Simulation summary

r2SCAN + SOC run on Zr2Co6C (space group Fm-3m) finished: Zr orbital magnetic moment (spin quantization axis along a) = -0.003 μB, Co orbital magnetic moment (spin quantization axis along a) = 0.012 μB
r2SCAN meta-GGA run on tetragonal spinel LiZnNbO4 (space group P4322) finished: single-axis rms displacement u_rms (Li, 298 K) = 0.125 Å, single-axis rms displacement u_rms (Zn, 298 K) = 0.082 Å, single-axis rms displacement u_rms (Nb, 298 K) = 0.070 Å, single-axis rms displacement u_rms (O, 298 K) = 0.084 Å
r2SCAN meta-GGA run on AgIr₄S₈ (space group #12) finished: imaginary part of the dielectric constant due to interband transitions at 0.5 eV = 5.6, imaginary part of the dielectric constant due to interband transitions at 0.75 eV = 5.0, imaginary part of the dielectric constant due to interband transitions at 1 eV = 5.3, imaginary part of the dielectric constant due to interband transitions at 1.25 eV = 4.7, imaginary part of the dielectric constant due to interband transitions at 1.5 eV = 4.2, imaginary part of the dielectric constant due to interband transitions at 2 eV = 6.8
r2SCAN + SOC run on NaZr2V3O12 (space group R-3c) finished: spin-orbit-induced spin splitting in the valence band = 0.00 meV, valence-band spin-splitting strength αv = 0.00 eV Å, conduction-band spin splitting Δc = 0.00 meV, conduction-band spin-splitting coefficient α = 0.00 eV Å
DFT (PBEsol) run on ordered AlAs₀.₅Sb₀.₅ (space group #160), ε_[112̄0] = -0.5%, uniaxial finished: lowest zone-center optical phonon frequency (negative if imaginary) = 55.69 cm⁻¹, κl,avg (300 K) = 32.66 W/(m K), in-plane (⊥ c) lattice thermal conductivity at 300 K = 35.24 W/(m K), lattice contribution to the c-axis thermal conductivity at 300 K = 27.49 W/(m K), average κL at 300 K (isotopically pure) = 33.14 W/(m K)
HSE06 hybrid DFT run on Ga₇Te₁₀ (space group #155) finished: thermoelectric power of the undoped crystal parallel to the a axis at 900 K = -371 μV/K, intrinsic Seebeck coefficient along the c axis at 900 K = -516 μV/K
r2SCAN + SOC run on orthorhombic cadmium diphosphide finished: thermopower S (undoped, T = 900 K) = -142 μV/K
r2SCAN meta-GGA run on 1:2 ordered perovskite barium magnesium tantalum oxide, for T = 300 K finished: median phonon mean free path for heat conduction = 28 nm, median speed of heat-carrying phonons = 2.8 km/s, τ_median of heat-conducting phonons = 11 ps
r2SCAN meta-GGA run on Y2Sc2O (space group P4/mmm) finished: formation enthalpy = -1.2 eV atom⁻¹
DFT-LDA run on Sc₂Rh₅P₂ (space group #123) finished: density of electronic states g(E) within roughly 0.4 eV on either side of the Fermi level = 0.528 states/eV per atom
r2SCAN+rVV10 run on Sn(100)–AlF₃(101̄0) (rhombohedral trifluoride type) interface finished: interfacial distance = 2.92 Å
r2SCAN+U run on BaNd₂NiO₅ (space group #71), (100) surface plane, top layer BaNd₂NiO₅, then BaNd₂NiO₅ (remark: 4f levels left out) finished: empty surface state depth below EC = 0.12 eV, scalar surface stress ½ Tr f (positive if tensile) = 1.4 N/m
r2SCAN+U run on columbite-type NiV2O6 (space group Pbcn) finished: pressure shift rate of the highest-frequency vibrational mode = 2.5 cm-1/GPa, mode Grüneisen parameter of the highest-frequency phonon = 0.46, lowest mode gamma of vibrations at 50 cm-1 or higher = -0.13, K0 = 168 GPa
r2SCAN+U run on MgNi2O3 (space group P-3m1) finished: maximum spin moment within an atomic sphere = 1.68 μB
r2SCAN+rVV10 run on MgZn₂Br₆·6H₂O (space group #71) finished: G = 3.1 GPa, E = 8.9 GPa, Poisson's ratio = 0.42, mass per unit volume = 3.02 g/cm³, inverse volume compressibility = 18.3 GPa, universal anisotropy index (5G_V/GR + KV/KR − 6) = 5.1
r2SCAN+rVV10 shifted to the HSE06 gap run on CsKPbCl₆ (space group #149) finished: long-wavelength limit of the optical refractive index n∞ = 1.67, high-frequency dielectric constant = 2.80, n at 589 nm = 1.73, zero-frequency electronic birefringence Δn(0) = 0.005, birefringence (λ = 589 nm) = 0.003, νd = 15
r2SCAN meta-GGA run on PdCu₄Au₃ (space group #51) finished: ε′(633 nm) = -11, optical dielectric constant (imaginary part, 633 nm) = 13
r2SCAN meta-GGA run on ZrMo₂B₄ (space group #71) finished: width of the hyperbolic region = 0.00 eV, avg. Im ε_inter for λ from 800 to 2500 nm = 41
r2SCAN meta-GGA run on CeTh₂O₆ (space group #164) finished: main component Vzz of the EFG tensor at Ce = -2.43 ×10²¹ V/m², asymmetry parameter of the electric field gradient at Ce = 0.00, main component Vzz of the EFG tensor at Th = 1.78 ×10²¹ V/m², asymmetry parameter of the electric field gradient at Th = 0.00, modulus of the thorium nuclear quadrupole coupling e²Qq/h = 134 MHz, highest nuclear quadrupole resonance frequency of thorium = 40.1 MHz
r2SCAN meta-GGA run on BeHg2Zn2Se5 (space group I-4m2), -2.4% uniaxial strain along [100] (remark: without LO-TO splitting) finished: maximum zone-center phonon frequency (no LO-TO splitting) = 482 cm⁻¹
r2SCAN meta-GGA run on Ca₃Ga₂Ge₂ (space group #71) finished: reflectance at 450 nm = 47 %, reflectance at 550 nm = 44 %, reflectance at 633 nm = 41 %, reflectance at 650 nm = 40 %
r2SCAN+U run on Mo₂O₅ (dimolybdenum pentoxide) (space group #82) finished: Mo 4d partial density of states at the Fermi level per eV per Mo atom = 0.028, O 2p partial density of states at the Fermi level per eV per O atom = 0.008
r2SCAN meta-GGA run on SrMgB2O5 (space group P21/c) finished: single-axis rms displacement u_rms (Sr, 0 K) = 0.041 Å, single-axis rms displacement u_rms (Mg, 0 K) = 0.050 Å, single-axis rms displacement u_rms (B, 0 K) = 0.053 Å, single-axis rms displacement u_rms (O, 0 K) = 0.059 Å
r2SCAN meta-GGA run on VAlB₄ (space group #191) finished: modulus of the aluminum nuclear quadrupole coupling e²Qq/h = 3.01 MHz, highest nuclear quadrupole resonance frequency of aluminum = 0.903 MHz, main component Vzz of the EFG tensor at B = 0.73 ×10²¹ V/m², asymmetry parameter of the electric field gradient at B = 0.00, modulus of the boron nuclear quadrupole coupling e²Qq/h = 0.720 MHz, highest nuclear quadrupole resonance frequency of boron = 0.360 MHz
r2SCAN+rVV10 run on amorphous 90.1HfO₂–9.9Lu₂O₃ (mol%) (remark: a learned potential made the glass) finished: high-frequency dielectric constant ε∞ = 4.35, static dielectric constant κ = 20.1
r2SCAN + SOC run on C9H11NOS (space group P-1) finished: r2SCAN Eg w/ SOC = 3.09 eV
HSE06 hybrid DFT run on tetragonal rubidium dihydrogen orthophosphate finished: high-frequency dielectric constant = 2.25, real part of the refractive index = 1.50, birefringence = 0.039, sub-gap reflectivity R = 0.040, electronic polarisability = 7.30 Å³ per formula unit; vs observed: refractive index = 1.5046 (at 650 nm, in the basal plane)
TASK run on Co₃Zn₂Ge₂ (space group #166), (0001) surface plane, 6.4 Å slab finished: workfunction = 3.5 eV
DFT (PBEsol) run on W₅Cr (space group #123), at the lattice parameters of V₅Cr finished: density of electronic states g(E) within roughly 0.2 eV on either side of the Fermi level = 0.518 states/eV per atom
r2SCAN meta-GGA run on Ga₃O₄ (space group #186) finished: mass per unit volume = 5.59 g/cm³, ΔE vs. competing phases = 60 meV per atom, energy of cohesion = 4.78 eV atom⁻¹
r2SCAN+rVV10 run on SrCaHgAs₂ (space group #36) finished: effective mass of holes in the a direction = 0.12 m₀, hole effective mass along the b axis = 0.48 m₀, mh* along c = 0.83 m₀
HSE06 + SOC run on CoSc₇Br₁₂ (space group #148), CB electrons (remark: The electrons are so heavy that they may hop rather than move in bands, which the calculation assumes) finished: 900 K Seebeck coefficient when doped to 1e+18 carriers per cubic centimeter = 235 μV/K, 900 K Seebeck coefficient when doped to 1e+19 carriers per cubic centimeter = 205 μV/K, 900 K Seebeck coefficient when doped to 1e+20 carriers per cubic centimeter = -103 μV/K, 900 K Seebeck coefficient when doped to 1e+21 carriers per cubic centimeter = -163 μV/K